At the r2SCAN level, Sn6Fe6Gd (space group Cmcm) shows a calculated energy gap of 0.0 eV. At the r²SCAN + SOC level, PbBa (space group Cmcm) (remark: The undoped crystal's own electrons and holes change the coefficient by 10 μV/K or more up to 10²¹ per cm³ at 300 K, up to 10²¹ at 600 K and up to 10²¹ at 900 K, and the second set's often at heavier doping and lower temperature too. Those values, of which some even have their sign reversed, hang on the overlap, and on giving electrons and holes the same relaxation time. r2SCAN can close a real gap. HSE06 gives these bands no gap) shows an intrinsic Seebeck coefficient along the c axis at 300 K of -9 μV K⁻¹, an intrinsic Seebeck coefficient along the c axis at 600 K of -18 μV K⁻¹ and an intrinsic Seebeck coefficient along the c axis at 900 K of -29 μV K⁻¹.